At the optB86b-vdW level, Nb₃Se₂ (I4/mmm) shows a conventional cell volume (Z = 2) of 194.6 Å³.